{"compound": "Fe-B metallic glass (14 at.% B, balance Fe)", "method": "r2SCAN", "remark": "a learned potential made the glass", "harmonic heat capacity at 100 K [J g⁻¹ K⁻¹]": 0.237, "harmonic heat capacity at 150 K [J g⁻¹ K⁻¹]": 0.333, "harmonic heat capacity at 200 K [J g⁻¹ K⁻¹]": 0.388, "harmonic heat capacity at 250 K [J g⁻¹ K⁻¹]": 0.421, "harmonic heat capacity at 300 K [J g⁻¹ K⁻¹]": 0.443, "harmonic heat capacity at 400 K [J g⁻¹ K⁻¹]": 0.467}
{"compound": "amorphous Hf60Al19Zr16Ti5 oxide", "method": "r2SCAN+rVV10", "remark": "a learned potential made the glass", "harmonic heat capacity at 100 K [J g⁻¹ K⁻¹]": 0.131, "harmonic heat capacity at 150 K [J g⁻¹ K⁻¹]": 0.201, "harmonic heat capacity at 200 K [J g⁻¹ K⁻¹]": 0.258, "harmonic heat capacity at 250 K [J g⁻¹ K⁻¹]": 0.302, "harmonic heat capacity at 300 K [J g⁻¹ K⁻¹]": 0.334, "harmonic heat capacity at 400 K [J g⁻¹ K⁻¹]": 0.376}
{"compound": "amorphous hafnium yttrium oxide (Y/(Hf+Y) = 0.46)", "method": "r2SCAN+rVV10", "remark": "a learned potential made the glass", "harmonic heat capacity at 500 K [J g⁻¹ K⁻¹]": 0.377, "harmonic heat capacity at 600 K [J g⁻¹ K⁻¹]": 0.388}
{"compound": "amorphous Sb46As21Se33", "method": "r2SCAN+rVV10", "remark": "a learned potential made the glass", "harmonic heat capacity at 500 K [J g⁻¹ K⁻¹]": 0.252, "harmonic heat capacity at 600 K [J g⁻¹ K⁻¹]": 0.253}